Calculated properties

Crystal & Space group & System & Theory & Result \\
\hline
MgZn2S3 & Imm2 & S vacancy, site 4d at 0 0.17 0.26 & r²SCAN with HSE06 band edges & 300 K emission peak width (FWHM) for capture of a CBM electron by the +1 charge state 0.63 eV \\
α-B₃LaO₆ & - & Laᵢ & r²SCAN with HSE06 band edges & FWHM at 300 K of the luminescence from hole capture by a centre of charge +2 0.65 eV \\